First-principles data

Within r2SCAN, rhombohedral bismuth ferrite (space group R3c) is found to have a conventional cell volume (hexagonal axes) of 373.5 Å³, a number of formula units Z of 6 and a volume per atom of 12.45 Å³.
YPdGe2 (space group Cmcm) was studied in SevenNet-l3i5 (machine-learned potential), where its unit-cell volume equals 318.9 Å³ and its number of atoms in the cell equals 16.
Within r2SCAN, V5Co (space group Cmmm) is found to have a unit cell volume of 152.4 Å³ and a number of atoms in the cell of 12.
Within LAK, TaAl3 (space group Pm-3m) is found to have a unit cell volume of 63.60 Å³ and a number of atoms in the cell of 4.
Within PBEsol, C2 Ge1 Sn3 (space group C2221) is found to have a conventional cell volume of 487.9 Å³, a number of atoms in the cell of 24 and a volume per atom of 20.33 Å³.
Sb2AlNAs2 (space group I-4m2) was studied in PBEsol, where its volume of the unit cell (Z = 2) equals 280.9 Å³ and its volume per atom equals 23.40 Å³.
Hf1 Mo2 N3 (space group C2/m) was studied in r2SCAN, where its cell volume V (24 atoms) equals 254.6 Å³ and its volume per atom equals 10.61 Å³.
As1 Ga1 O6 Ti1 (space group P321) was studied in r2SCAN+rVV10, where its unit-cell volume equals 262.2 Å³, its number of formula units Z equals 3 and its volume per atom equals 9.710 Å³.
Within MACE-MPA-0 (machine-learned potential), ScLuGa2O6 (space group P-3m1) is found to have a unit cell volume of 117.4 Å³, a number of atoms in the cell of 10 and a volume per atom of 11.74 Å³.
Be1 Na1 P1 (space group P63/mmc) was studied in PBEsol, where its unit-cell volume equals 101.0 Å³, its number of atoms in the cell equals 6 and its volume per atom equals 16.84 Å³.
Ni4 Pd1 Pt1 (space group C2/m) was studied in PBEsol, where its conventional cell volume equals 144.0 Å³, its number of atoms in the cell equals 12 and its volume per atom equals 12.00 Å³.
Cs2KSbF6 (space group Fm-3m) was studied in r2SCAN, where its cell volume V equals 848.3 Å³ and its number of formula units Z equals 4.